Calculated properties

1. LiLaO2 (P21/c): r2SCAN meta-GGA conventional cell volume (16 atoms) 209.4 Å³
2. GaB5N3P3 (Amm2): r2SCAN+rVV10 conventional cell volume 315.9 Å³, number of formula units Z 2, volume per atom 13.16 Å³
3. GeSi₁₁ (R3): r2SCAN meta-GGA conventional cell volume (hexagonal axes) 732.3 Å³, number of formula units Z 3
4. Ta₂Mo₂GeSi₇ (Imm2): GGA-PBE conventional cell volume (24 atoms) 346.3 Å³
5. RbCd₄Bi₃ (P4/mmm): TPSS conventional cell volume (8 atoms) 267.5 Å³
6. SrNi₉Zn₄ (I4/mcm): r2SCAN meta-GGA conventional cell volume 735.3 Å³, number of formula units Z 4, volume per atom 13.13 Å³
7. Ga₄Al₂AsP₅ (Cm): GFN1-xTB (tight binding) conventional cell volume 533.3 Å³, number of formula units Z 2
8. LaHI₂ (P6₃/mmc): DFT-LDA conventional cell volume 222.8 Å³, number of formula units Z 2
9. ZnCdNi₄O₈ (F-43m): GGA-PBEsol conventional cell volume (56 atoms) 573.8 Å³
10. Mg2TaN3 (Cmcm): r2SCAN meta-GGA conventional cell volume 293.5 Å³, number of formula units Z 4, volume per atom 12.23 Å³
11. Na₂InAlTe₄ (I-4): r2SCAN meta-GGA conventional cell volume (16 atoms) 577.1 Å³
12. RuP₄O₁₁ (P-1): r2SCAN+rVV10 conventional cell volume (Z = 1) 202.9 Å³